Calculated properties

Compound; Space group; Method; Unit cell volume (Z = 2) [Å³]
Na2PdO2; Immm; r2SCAN; 134.5